First-principles data

Formula, Space group, Method, Result
RbCsMgBr4, I4mm, BLYP, mean high-frequency relative permittivity 2.886; static refractive index n(0) averaged over directions 1.699; optical anisotropy Δn (ne − no) -0.019
ordered Ba₀.₇₅Ca₀.₂₅Se, No. 123, LDA, mean high-frequency relative permittivity 5.547; static refractive index n(0) averaged over directions 2.355; optical anisotropy Δn (ne − no) 0.004
SrScTe₃, No. 12, r2SCAN, mean high-frequency relative permittivity 8.274; static refractive index n(0) averaged over directions 2.877
ordered LiBr₀.₅I₀.₅, No. 123, PBEsol, mean high-frequency relative permittivity 3.941; static refractive index n(0) averaged over directions 1.985; optical anisotropy Δn (ne − no) -0.016